DFT results

GGA-PBEsol run on K2Mg2SbBi (space group P4mm) finished: volume of the conventional unit cell = 192.8 Å³, number of formula units Z = 1